triclinic CaZrSiGeO7 in No. 1 by DFT-PBEsol => unit cell volume 142.2 Å³, number of atoms in the cell 11, volume per atom 12.92 Å³